Simulation summary

## PtVTe4 in P2/m
r2SCAN+rVV10 results
magnetic moment per atom: 0.00 μ_B/atom

## Y4NiAl in P21/m
r2SCAN results
Y 4d contribution to N(E_F) in states per eV per Y atom: 0.83
Ni 3d contribution to N(E_F) in states per eV per Ni atom: 0.33
Al 3p contribution to N(E_F) in states per eV per Al atom: 0.54

## LiEuO2 in Pnma, (100) surface, 11.3 Å thick
PBEsol results
average nearest-neighbour interatomic distance: 1.917 Å
vertical distance between the film's topmost and bottommost nuclei: 10.11 Å
shortest interatomic distance d_min: 1.731 Å

## AuTiSe3 in C2/m, non-spin-polarized
r2SCAN+rVV10 results
V/N: 24.3 A^3/atom

## ZrSeTe in I212121, +0.5% strain applied along the [010] axis
evGW0@r2SCAN results
computed E_gap: 2.34 eV

## SrAl2Sb2 in R-3m
r2SCAN + spin-orbit coupling results
remark: The undoped crystal's own electrons and holes change the coefficient by 10 μV/K or more up to 10¹⁸ per cm³ at 300 K, up to 10¹⁹ at 600 K and up to 10¹⁹ at 900 K, and the second set's often at heavier doping and lower temperature too. Those values, of which some even have their sign reversed, hang on the gap, and on giving electrons and holes the same relaxation time. r2SCAN usually makes a gap too narrow. HSE06 gives these bands a gap of 0.29 eV
undoped Seebeck coefficient α at room temperature (scattering rate ∝ DOS): 191 μV/K
undoped Seebeck coefficient α at 600 K (scattering rate ∝ DOS): 119 μV/K
undoped Seebeck coefficient α at 900 K (scattering rate ∝ DOS): 92 μV/K

## V4ZnAlC2 in P-6m2, (11-20) surface, 4.3 Å thick
r2SCAN+D3(BJ) results
E_vac − E_F: 4.12 eV

## KLaTe2 in R-3m
r2SCAN+rVV10 shifted to the HSE06 gap results
refractive index for 589 nm light polarised normal to the c axis: 2.79
index of refraction for c-polarized light (589 nm): 2.53

## NaCu2(SO4)2(OH)·H2O in Cm
HSE06 results
maximum absolute local magnetic moment on Cu (atomic-sphere integration): 0.78 Bohr magnetons

## LuTe3 in Cmcm
r2SCAN+rVV10 results
interlayer distance in the bulk crystal: 12.68 Å
d_min (interlayer, atom to atom): 4.29 Å

## In2GaAlP4 in P3m1, at 8 GPa
GFN1-xTB (tight binding) results
frequency of the lowest Γ-point optical mode (negative values denote imaginary frequencies): 22.74 cm-1

## Hf2Ge in I4/mcm, -3% (001) biaxial strain, out-of-plane dimension fixed
r2SCAN results
average DOS within approximately ±0.2 eV of the Fermi level: 0.376 states/eV per atom
strain energy per atom: 40.18 meV per atom
mean in-plane stress (negative in compression): -11.89 GPa

## C12H9ClMnN8 in P-1
r2SCAN+rVV10 results
energy above hull (E_hull): 337 meV per atom
cohesive energy: 4.99 eV per atom
mass density: 1.75 g/cc

## CdBeO2 in I-42d
GW (G0W0 from r2SCAN) results
computed direct gap E_g^dir: 3.49 eV
Z factor at the valence band edge: 0.76
QP renormalization factor Z_CBM: 0.82
computed band-gap energy (incl. SOC): 3.38 eV
computed lowest direct bandgap including spin-orbit interaction: 3.49 eV

## LiPt2Al in I4/mmm
r2SCAN results
average partial charge on lithium by Bader partitioning: 0.85 e
average partial charge on platinum by Bader partitioning: -1.51 e
average partial charge on aluminum by Bader partitioning: 2.18 e

## Sr2MnZrSe5 in Cmc21
r2SCAN+rVV10 shifted to the HSE06 gap results
computed absorption onset energy minus bandgap: 0.32 eV
optical absorption edge at 10 μm⁻¹ (direct transitions only): 2.24 eV
α_dir(589 nm): 2.9 per μm
maximum theoretical PV efficiency for a 0.5-micrometer-thick absorber (direct absorption only): 23.0 %

## FeSc2VO6 in P1
r2SCAN+U results
d_NN(V–O): 1.80 Å
d_NN(Fe–O): 2.00 Å
d_NN(Sc–O): 2.03 Å

## YbOsF6 in Fm-3m
r2SCAN results
computed E_gap: 0.00 eV

## Ca5Zn2Al in Fmmm, Sn substituting for Zn, 1 in 8
PBEsol results
remark: doubtful
energy of substitution: -1.09 eV

## Sc3Ru4Ga in P4/mmm
r2SCAN results
G-modulus: 68.5 GPa
Young's modulus: 180 GPa
ν: 0.32
mass density: 8.10 g/cc
bulk modulus under hydrostatic loading: 163 GPa
universal anisotropy: 0.11

## Ca6Ag5Bi in Immm
r2SCAN results
occupation n_4d per Ag atom: 9.9
Ag 4d-band center vs. E_F (occupied states): -4.95 eV
occupation n_6s per Bi atom: 1.9
Bi 6s-band center vs. E_F (occupied states): -11.10 eV
occupation n_6p per Bi atom: 4.8
Bi 6p-band center vs. E_F (occupied states): -2.40 eV

## Ag4SnF10 in I4/m
r2SCAN results
d_NN(Sn–F): 2.11 Å
d_NN(Ag–F): 2.29 Å

## BaCa4Te5 in C2/m, at T = 300 K
r2SCAN+rVV10 results
lattice thermal conductivity κ_L: 3.9 W/mK
κ_lat without phonon-isotope scattering: 3.9 W/mK
lattice thermal conductivity κ_L for 100 nm grains: 2.5 W/mK
thermal diffusivity of the lattice: 3.3 mm²/s
constant-volume heat capacity: 1.18 MJ/(m³ K)
heat-capacity-weighted mean anharmonic linewidth relative to frequency (%): 1.6

## B2 PrMg
r2SCAN results
reflectance at a wavelength of 450 nm: 55 %
reflectance at a wavelength of 550 nm: 61 %
reflectance at a wavelength of 633 nm: 62 %
reflectance at a wavelength of 650 nm: 61 %

## MgH4C4O6 in C2/c, mobile electrons
HSE06 + spin-orbit coupling results
Seebeck coefficient at 900 K and a carrier concentration of 1e+18 cm⁻³: -786 μV/K
Seebeck coefficient at 900 K and a carrier concentration of 1e+19 cm⁻³: -588 μV/K
Seebeck coefficient at 900 K and a carrier concentration of 1e+20 cm⁻³: -389 μV/K
Seebeck coefficient at 900 K and a carrier concentration of 1e+21 cm⁻³: -189 μV/K

## Zr2Pd2GaSb in I-42d
r2SCAN shifted to the HSE06 gap results
computed absorption onset energy minus bandgap: 0.23 eV
optical absorption edge at 10 μm⁻¹ (direct transitions only): 1.50 eV
α_dir(589 nm): 39 per μm
maximum theoretical PV efficiency for a 0.5-micrometer-thick absorber (direct absorption only): 21.3 %

## C2H10Cl4N2Zn in P212121
r2SCAN+rVV10 results
electric field gradient V_zz at Zn: -1.97 ×10²¹ V/m²
asymmetry parameter of the electric field gradient at Zn: 0.86
Zn quadrupolar coupling constant C_Q (absolute value): 5.82 MHz
highest-frequency Zn NQR line: 1.57 MHz

## Fe3Co3Ni2 in P2/m, 1/1 superlattice
LAK results
average DOS within approximately ±0.4 eV of the Fermi level: 0.680 states/eV per atom
spin polarisation near the Fermi level: -65.09 %
largest atomic spin magnetic moment: 2.918 Bohr magnetons

## Ti5Ge4 in Pnma
PBEsol results
Drude plasma frequency in the a direction: 1.6 eV
Drude plasma frequency along b: 1.5 eV
c-axis plasma frequency: 1.8 eV

## Co5Ru in Amm2
r2SCAN results
electric field gradient V_zz at Ru: 5.55 ×10²¹ V/m²
asymmetry parameter of the electric field gradient at Ru: 0.21
Ru quadrupolar coupling constant C_Q (absolute value): 61.7 MHz
highest-frequency Ru NQR line: 18.4 MHz

## Cs4ZnBeSn2Te8 in Cc
r2SCAN+rVV10 results
bulk modulus: 20 GPa

## W3MoSe4S4 in P-6m2
r2SCAN+rVV10 results
energy above hull (E_hull): 14 meV per atom
cohesive energy: 5.31 eV per atom
mass density: 7.81 g/cc
formation energy per atom including spin-orbit coupling: -0.768 eV per atom